Calculated properties

## hexagonal InN2ScZr2 [P63/mmc]
r2SCAN results
magnetic moment: 0.00 μB per formula unit

## tetragonal Mn2Pd5Sb [I4/mmm]
r2SCAN results
remark: not the ground state
magnetic moment: 9.07 μB per formula unit

## MgTe [F-43m]
HSE06 results
magnetic moment: 0.00 μB per formula unit

## tetragonal KLi2P2Ru2 [I4/mmm]
r²SCAN+rVV10 results
magnetic moment: 0.69 μB per formula unit

## trigonal O4Tl2W [P-3m1]
r²SCAN+rVV10 results
magnetic moment: 0.00 μB per formula unit

## Zr4CN3 [R-3m]
r2SCAN results
magnetic moment: 0.00 μB per formula unit

## rhombohedral P3TlZn4 [R-3m]
r²SCAN+rVV10 results
magnetic moment: 0.00 μB per formula unit

## SnSbF7 [P-1]
r2SCAN results
magnetic moment: 0.00 μB per formula unit

## LiScTiO4 [C2]
r²SCANh results
magnetic moment: 0.00 μB per formula unit

## cubic AgFe2S4 [Fd-3m]
TM results
remark: not the ground state
magnetic moment: 2.84 μB per formula unit

## trigonal BiCdTbTe [P3m1]
r2SCAN results
remark: 4f moments left out
magnetic moment: 0.00 μB per formula unit

## hexagonal MnU2 [P6/mmm]
LDA results
magnetic moment: 0.79 μB per formula unit

## triclinic Ba16O48PtSr7U8 [P-1]
HSE06 results
magnetic moment: 0.00 μB per formula unit

## ScBiFe2O6 [R3]
LDA results
magnetic moment: 0.01 μB per formula unit

## tetragonal MnNa3O4 [I-42m]
PBEsol results
remark: another spin order may be lower
magnetic moment: 2.0 μB per formula unit

## orthorhombic KO6TaW [Ima2]
r²SCAN+rVV10 results
magnetic moment: 0.00 μB per formula unit